{"compound": "BiTe₂", "space_group": "C2/m, no. 12", "system": "two-dimensional (2D) nanosheet, 1L nanosheet", "method": "rVV10", "CBM effective mass [mₑ]": 0.18}
{"compound": "Cs₂AgEuCl₆", "space_group": "Fm-3m, no. 225", "method": "r²SCAN+rVV10", "ΔE_f [eV atom⁻¹]": -2.09}
{"compound": "Sr₃BiSe₄", "space_group": "I4/mmm, no. 139", "method": "r²SCAN+rVV10", "N(E_F) [per eV per atom]": 0.11}
{"compound": "Ca₂PdZn₃", "space_group": "R-3m, no. 166", "method": "r²SCAN", "K_0 [GPa]": 66}
{"compound": "Au₃Ga₂Sn", "space_group": "Pmma, no. 51", "method": "r²SCAN", "mean Bader charge on gold atoms [e]": -0.62, "mean Bader charge on gallium atoms [e]": 0.66, "mean Bader charge on tin atoms [e]": 0.52}
{"compound": "Li2Y2SiS6", "space_group": "Cc", "method": "SevenNet-0 (machine-learned potential)", "cell volume per atom [Å3/atom]": 22.5}
{"compound": "tetragonal SrSnO3", "space_group": "I4/mcm", "system": "holes", "method": "r²SCAN + spin-orbit coupling", "thermoelectric power (TEP) at 600 K with doping of 1e+18 per cubic centimetre [uV/K]": 806, "thermoelectric power (TEP) at 600 K with doping of 1e+19 per cubic centimetre [uV/K]": 608, "thermoelectric power (TEP) at 600 K with doping of 1e+20 per cubic centimetre [uV/K]": 409, "thermoelectric power (TEP) at 600 K with doping of 1e+21 per cubic centimetre [uV/K]": 212}
{"compound": "BaZn", "space_group": "P6₃/mmc, no. 194", "method": "r²SCAN+rVV10", "ΔE_f [eV atom⁻¹]": -0.18}
{"compound": "ZrSc₇Bi₄", "space_group": "I-42m, no. 121", "method": "r²SCAN", "ΔE_f [eV atom⁻¹]": -0.65}
{"compound": "K₃Y(BO₃)₂", "space_group": "Pnnm, no. 58", "system": "p-type conduction", "method": "HSE06 + spin-orbit coupling", "thermoelectric power (TEP) at 300 K with doping of 1e+18 per cubic centimetre [uV/K]": 608, "thermoelectric power (TEP) at 300 K with doping of 1e+19 per cubic centimetre [uV/K]": 410, "thermoelectric power (TEP) at 300 K with doping of 1e+20 per cubic centimetre [uV/K]": 219, "thermoelectric power (TEP) at 300 K with doping of 1e+21 per cubic centimetre [uV/K]": 74}
{"compound": "C₂H₉GaN₂", "space_group": "Cc, no. 9", "method": "r²SCAN+rVV10", "hole effective mass along the c axis [mₑ]": 0.65, "effective mass of holes normal to the (100) plane [mₑ]": 18}
{"compound": "YSc₅Ir₆", "space_group": "Cmmm, no. 65", "method": "r²SCAN", "DOS(E_F) (with SOC) [per eV per atom]": 0.25, "atomization energy per atom with SOC [eV atom⁻¹]": 6.23}